## NdPaC2 (I41/amd)
DFT-HSE06 results
unit cell volume: 281.3 Å³
number of atoms in the cell: 16

## Ti2NbSb (P4/mmm)
r2SCAN+SOC results
unit cell volume (4 atoms): 72.42 Å³